r2SCAN predicts that Hg2CdZnS4 (I-42m) has a √⟨u²⟩ per Cartesian component for Hg at 0 K of 0.046 Å, a √⟨u²⟩ per Cartesian component for Cd at 0 K of 0.047 Å, a √⟨u²⟩ per Cartesian component for Zn at 0 K of 0.050 Å and a √⟨u²⟩ per Cartesian component for S at 0 K of 0.053 Å.
r2SCAN predicts that orthorhombic NiNa3H5 (Cmcm) has a √⟨u²⟩ per Cartesian component for Na at 0 K of 0.073 Å, a √⟨u²⟩ per Cartesian component for Ni at 0 K of 0.048 Å and a √⟨u²⟩ per Cartesian component for H at 0 K of 0.171 Å.